| Formula | Symmetry | System | Theory | Remark | Result | lab value |
|---|---|---|---|---|---|---|
| Sr$_{2}$NiCu$_{3}$Si$_{2}$ | P3m1 | (11$\bar{2}$0) facet, 6.1 Å slab | PBEsol | - | surface energy γ 1.23 J/m² | - |
| TiRhAs | Pnma | (101) facet | r2SCAN | - | surface energy γ 1.77 J/m² | - |
| Y3GaN | Cmcm | neutral N vacancy, 30-atom cell, from the pure elements | r2SCAN | - | E$_{form}$ 4.17 eV | - |
| SrCa5Se6 | C2/m | at 300 K | r²SCAN+rVV10 | - | frequency ω at which the normalized cumulative κ$_{L}$ reaches 50% 60 1/cm; frequency ω at which the normalized cumulative κ$_{L}$ reaches 90% 126 1/cm | - |
| NiZnGa | P4$_{2}$/mmc | - | r²SCAN+rVV10 | - | mean density of states in a window of roughly ±0.4 eV centred on E$_{F}$ 0.358 states/eV per atom | - |
| BaPdZn2 | Cmcm | - | r²SCAN-L | doubtful: it includes the strain energy of another functional's geometry | formation energy -0.46 eV per atom | - |
| Cu$_{2}$CdSnS$_{2}$Te$_{2}$ | Fmm2 | - | PET-OMat-S (machine-learned potential) | - | Debye temperature from elastic wave velocities 214.9 K | - |
| Ga$_{2}$Al$_{3}$P$_{4}$As | Imm2 | -1.2% (010) biaxial strain | PBEsol | - | lowest optical phonon frequency at Γ (imaginary shown as negative) 74.32 1/cm | - |
| La$_{2}$Pt$_{3}$CuAs$_{4}$ | P$\bar{4}$m2 | - | r2SCAN | - | Fermi-level density of states g(E$_{F}$) in the presence of SOC 0.26 per eV per atom | - |
| BiVF6 | R-3 | - | HSE06 | doubtful: two programs disagree under PBEsol | cell volume per atom 17.3 Å³ per atom | - |
| V$_{5}$Ge | Cmmm | pressure: 10 GPa | r2SCAN | - | a 4.073 angstrom; b-axis lattice constant 12.13 angstrom; lattice parameter c 3.087 angstrom; calculated density 7.127 g cm⁻³; average nearest-neighbour interatomic distance 2.517 angstrom; shortest bond length from Ge to its first coordination sphere 2.555 angstrom | - |
| La8CoSn2 | C2/m | - | r2SCAN | - | magnitude of the Co spin magnetic moment with spin-orbit coupling 0.43 μ_B | - |
| Li2HgSnTe4 | I-42m, No. 121 | temperature: 300 | Boltzmann equation in PET-MAD, on a structure that the potential relaxed and DFT didn't | - | Tr(κ$_{L}$)/3 at room temperature (BTE, ML interatomic potential) 1.95 W/(m·K); highest principal lattice thermal conductivity at room temperature from the Peierls–Boltzmann equation with a machine-learned force field 2.22 W/(m·K); lowest principal lattice thermal conductivity (LTC) at room temperature from a phonon BTE calculation with a machine learning potential (MLP) 1.41 W/(m·K); ratio of maximum to minimum directional lattice thermal conductivity at room temperature from the Boltzmann transport equation with a machine learning interatomic potential 1.57; κ$_{L}$,avg (300 K, isotopically pure, BTE, MLIP) 1.98 W/(m·K); average phonon broadening relative to mode frequency at room temperature from the BTE with a machine-learning force field 2.52 % | - |
| LaCuSb | I4$_{1}$md | - | r²SCAN+rVV10+SOC | doubtful: it includes the strain energy of another functional's geometry | formation energy -0.90 eV per atom | - |
| AuInSe$_{2}$ | I$\bar{4}$2m | - | r2SCAN | signs depend on the cell's orientation | NLO coefficient d14 -24.3 pm/V | - |
| CoAl2TeO8 | Cmmm | - | HSE06 | - | total magnetic moment per atom 0.08 Bohr magnetons per atom | - |
| Tl3U2NpSe6 | C2/m | - | r²SCAN+rVV10 | - | distance to the convex hull 5 meV atom⁻¹; E$_{coh}$ per atom 4.61 eV per atom; calculated density 8.29 g cm⁻³; formation enthalpy with spin-orbit coupling -1.186 eV per atom | - |
| In$_{3}$O$_{3}$N | R$\bar{3}$m | - | r2SCAN | - | specific isochoric heat capacity c$_{v}$ at T = 298 K 0.343 J/(g K) | - |
| Y$_{2}$ScSi$_{2}$ | Immm | - | r2SCAN | - | Fermi-level DOS projected onto Y 4d orbitals (per eV per Y atom) 0.58; Fermi-level DOS projected onto Sc 3d orbitals (per eV per Sc atom) 0.67; Fermi-level DOS projected onto Si 3p orbitals (per eV per Si atom) 0.092 | - |
| IrInGe | Pnma | Mössbauer signal from 193Ir nuclei | r2SCAN | - | Ir IS vs. Ir metal 0.06 mm/s | - |
| Sr$_{2}$NiGe | R3m | - | PBEsol | - | elastic constant C$_{13}$ 7.34 GPa; elastic constant C$_{33}$ 33.97 GPa; elastic constant C$_{44}$ 3.76 GPa; ν$_{H}$ 0.315 | - |
| Nb$_{4}$CN$_{3}$ | P$\bar{3}$m1 | - | PET-OMat-S (machine-learned potential) | - | elastic constant C$_{44}$ 145.6 GPa; ν$_{H}$ 0.282; v$_{L}$ (polycrystal) 8.070 km/s; polycrystalline transverse sound velocity 4.447 km/s; Debye temperature from elastic wave velocities 663.0 K | - |
| Ta2C on InGaP2(110) | - | - | r2SCAN | - | interface energy E$_{int}$ 0.94 J/m² | - |
| BaCaAuTe$_{3}$ | Cmcm | - | r²SCAN+rVV10 | - | Fermi-level DOS projected onto Ba 5d orbitals (per eV per Ba atom) 0.13; Fermi-level DOS projected onto Ca 3d orbitals (per eV per Ca atom) 0.14; Fermi-level DOS projected onto Au 5d orbitals (per eV per Au atom) 0.43; Fermi-level DOS projected onto Te 5s orbitals (per eV per Te atom) 0.006; Fermi-level DOS projected onto Te 5p orbitals (per eV per Te atom) 0.78 | - |
| La12Ni6Zn | Im-3 | - | r2SCAN | - | K$_{0}$ 38 GPa | - |
| tetragonal tungsten disilicide | I4/mmm | - | PBEsol + spin-orbit coupling | - | electron-phonon coupling strength 0.08; proportion of the total e-ph coupling strength λ carried by the three lowest-lying branches 57 %; superconducting T$_{c}$ 0.00 K; T$_{c}$^aniso 0.00 K; Sommerfeld constant γ including the electron-phonon factor (1 + λ) 0.57 mJ/(K² mol of formula units); electronic density of states N(E$_{F}$) for both spin directions 0.07 per eV per atom | - |
| Ag$_{3}$AuTeSe | R3 | -0.8% (0001) biaxial strain | PBEsol | - | elastic strain energy 0.876 meV atom⁻¹; direction-averaged in-plane stress σ$_{ip}$ (positive for tension) -0.773 GPa | - |
| Na$_{5}$NpO$_{6}$ | C2/m | negative charge carriers (e⁻) | r²SCAN + spin-orbit coupling | The undoped crystal's own electrons and holes change the coefficient by 10 μV/K or more up to 10¹⁹ per cm³ at 600 K and up to 10²⁰ at 900 K, and the second set's often at heavier doping and lower temperature too. Those values, of which some even have their sign reversed, hang on the gap, and on giving electrons and holes the same relaxation time. r2SCAN usually makes a gap too narrow. HSE06 gives these bands a gap of 2.94 eV; The electrons are so heavy that they may hop rather than move in bands, which the calculation assumes | thermopower S with 1e+18 carriers/cm³ at 900 K 756 μV K⁻¹; thermopower S with 1e+19 carriers/cm³ at 900 K 786 μV K⁻¹; thermopower S with 1e+20 carriers/cm³ at 900 K -90 μV K⁻¹; thermopower S with 1e+21 carriers/cm³ at 900 K -211 μV K⁻¹ | - |
| CoGeTe3 | R-3 | - | r²SCAN + spin-orbit coupling | - | energy separation of the spin-split valence bands 0.00 meV; spin-splitting coefficient α$_{VB}$ 0.00 eV Å; spin splitting Δ$_{CB}$ 0.00 meV; SOC-induced spin-splitting parameter α (conduction band) 0.00 eV Å | - |
| Bi$_{2}$Te$_{2}$S | R3m | - | r²SCAN+rVV10 | - | mean on-site interatomic force constant (IFC) for Bi 77 N/m; mean on-site interatomic force constant (IFC) for Te 76 N/m; mean on-site interatomic force constant (IFC) for S 59 N/m | - |
| ScAgAu$_{2}$Al$_{2}$ | P$\bar{3}$m1 | - | r2SCAN | metallic, and in good metals electrons carry most of the heat | ratio of bulk modulus to shear modulus 2.57; P-wave velocity V$_{P}$ 4.26 km/s; v$_{t}$ 2.15 km/s; mean sound velocity v$_{m}$ 2.42 km/s; Debye temperature 278 K; κ$_{L}$,min 0.71 W/(m·K) | - |
| GaAs(110)/Si(110) heterostructure | - | - | r²SCAN+rVV10 with dielectric-dependent hybrid r²SCAN band edges | - | valence-band offset (GaAs minus Si) 0.04 eV | the interface of Si with GaAs: valence band offset 0.05 eV (Si's edge is the higher, photoemission) |